According to PBEsol+DMFT, Zr2NbWN4 [C2/m] has an electronic specific-heat coefficient γ of 6.032 mJ/(mol K²). At the r²SCAN+DMFT at 600 K with a fixed double counting level, CoRh2 [Pnma] (double counting: fixed, bands: r2scan, kelvin: 600) shows a smaller of the magnetic-ion shares of the valence and conduction band edge states in DMFT, taken as 0 when no gap exists or a wide band sets it of 0.00 % and an electronic heat capacity coefficient by DMFT of 24.6 mJ/(mol K²).